Calculated properties

When Ti2Pt9Ge (P4/mmm) is calculated with DFT-r2SCAN, the volume of the unit cell is 181.6 Å³ and the number of atoms in the cell is 12.
When barium metatitanate (P3m1) is calculated with SevenNet-l3i5 (machine-learned potential), the cell volume is 70.86 Å³, the number of formula units Z is 1 and the volume per atom is 14.17 Å³.
We ran DFT-r2SCAN on Sc2Mn3Al9 (Cmcm) and found that its unit cell volume is 898.2 Å³ and its number of formula units Z is 4.
When CuHg2AlTe4 (I-42m) is calculated with DFT-HSE06, the unit cell volume is 500.5 Å³, the number of atoms in the cell is 16 and the volume per atom is 31.28 Å³.
We ran DFT-PBEsol on SrCaAu2P2 (P-3m1) and found that its unit cell volume is 128.0 Å³, its number of atoms in the cell is 6 and its volume per atom is 21.34 Å³.
When ZnAlSbSe (R3m) is calculated with PET-MAD-S 1.6 (machine-learned potential), the conventional cell volume (hexagonal axes, 12 atoms) is 315.6 Å³ and the volume per atom is 26.30 Å³.
When GdPd2In (Fm-3m) is calculated with DFT-r2SCAN, the volume of the conventional unit cell is 313.7 Å³ and the number of formula units Z is 4.
We ran PBE+D3(BJ) on TiHf2S6 (P-3m1) and found that its unit cell volume is 183.6 Å³ and its number of atoms in the cell is 9.
When CrMnAsF (R-3m) is calculated with r²SCAN+rVV10, the unit cell volume (hexagonal axes, 24 atoms) is 374.9 Å³.
We ran MACE-MPA-0 (machine-learned potential) on titanium(III) nitride (P6_3/mmc) and found that its cell volume V (4 atoms) is 37.71 Å³.
When Ba4AsSBr2 (P2/m) is calculated with r²SCAN+rVV10, the volume of the unit cell (Z = 1) is 285.3 Å³.
We ran DFT-PBEsol on K2HfH2F4 (Amm2) and found that its unit cell volume (18 atoms) is 231.7 Å³.
We ran DFT-HSE06 on Sr3SnTe4 (Pmm2) and found that its unit cell volume is 293.0 Å³ and its number of formula units Z is 1.
We ran DFT-r2SCAN on RbLaIr4Ge2Si2 (P4/mmm) and found that its cell volume V (10 atoms) is 205.1 Å³ and its volume per atom is 20.51 Å³.
When TlYSe2 (R3m) is calculated with DFT-r2SCAN, the volume of the unit cell (hexagonal axes, 12 atoms) is 352.1 Å³.
When Ti3Cr8Al (R3m) is calculated with DFT-r2SCAN, the volume of the unit cell (hexagonal axes, Z = 3) is 470.5 Å³ and the volume per atom is 13.07 Å³.
We ran DFT-r2SCAN on Hf5Co6Zn (Immm) and found that its conventional cell volume is 362.9 Å³, its number of formula units Z is 2 and its volume per atom is 15.12 Å³.
We ran DFT-r2SCAN on CdHTeF (P63) and found that its conventional cell volume is 1732 Å³ and its number of formula units Z is 18.
We ran DFT (LDA) on 2H-LiNbS2 (P6_3/mmc) and found that its volume of the unit cell (8 atoms) is 119.9 Å³.
We ran DFT-PBE on beta-tritin tetranitride and found that its unit cell volume (Z = 2) is 240.3 Å³ and its volume per atom is 17.17 Å³.
When TiV6Fe2 (C2/m) is calculated with DFT-r2SCAN, the unit-cell volume (18 atoms) is 232.2 Å³.
When Ba3V2O8 (R-3m) is calculated with r²SCAN+rVV10, the cell volume (hexagonal axes, Z = 3) is 609.6 Å³.
We ran PET-OMAD-S (machine-learned potential) on Zr2Ti (I4/mmm) and found that its unit cell volume is 120.3 Å³ and its number of formula units Z is 2.
We ran DFT-r2SCAN on Ru2Rh3Pt4 (C2/m) and found that its cell volume V (Z = 2) is 258.5 Å³.
When NiMnAc2O6 (Fm-3m) is calculated with PBE+U, the unit-cell volume is 497.6 Å³ and the number of atoms in the cell is 40.
When Na2NiSi4O10 (P-1) is calculated with r²SCAN+U, the unit cell volume (34 atoms) is 428.4 Å³ and the volume per atom is 12.60 Å³.
We ran r²SCAN+U on AlU3O6(OH)6 (R-3) and found that its volume of the conventional unit cell (hexagonal axes, 66 atoms) is 783.4 Å³.
We ran DFT-PBEsol on MgWS4 (P2/c) and found that its unit cell volume is 240.0 Å³, its number of atoms in the cell is 12 and its volume per atom is 20.00 Å³.
We ran DFT-PBEsol on Na2ZnSnS4 (I-42m) and found that its cell volume is 391.8 Å³, its number of formula units Z is 2 and its volume per atom is 24.49 Å³.
When Mg3SnZn2O6 (Cm) is calculated with DFT-PBEsol, the cell volume V is 309.2 Å³ and the number of atoms in the cell is 24.
When Mo3NbSe8 (P-6m2) is calculated with GFN1-xTB (tight binding) (remark: doubtful: it relaxed to a cell whose proportions differ from the given one's by over 8%), the volume of the conventional unit cell is 230.2 Å³, the number of atoms in the cell is 12 and the volume per atom is 19.18 Å³.
We ran r²SCAN+rVV10 on KLaSiTe4 (P2_1) and found that its unit cell volume (14 atoms) is 499.2 Å³.